When L21 InPd₂Sc is calculated with r²SCAN, the vibrational free energy (50 K) is 23 meV/atom, the vibrational free energy (100 K) is 17 meV/atom, the vibrational free energy (200 K) is -9 meV/atom, the vibrational free energy (298 K) is -45 meV/atom, the vibrational free energy (600 K) is -202 meV/atom and the vibrational free energy (1000 K) is -470 meV/atom.